Calculated properties

- trigonal Zn2NCl in P-3m1: r²SCAN+D4 total magnetic moment 0.00 μB per formula unit
- KCoO2 in R-3m: r²SCAN+U total magnetic moment 0.00 μB per formula unit
- tetragonal FeRu3Al4 in P4/mmm: SCAN (remark: another spin order may be lower) total magnetic moment 2.42 μB per formula unit
- Nb3Ge5 in P-421m: r²SCAN total magnetic moment 0.00 μB per formula unit